Simulation summary

r²SCAN predicts that LiMgPdSn-type MnCoNiAl has an enthalpy of formation of -0.50 eV per atom.
r²SCAN predicts that Ag2Hg2SiSe3S2 [C2] has an atomic volume of 25.0 A^3/atom.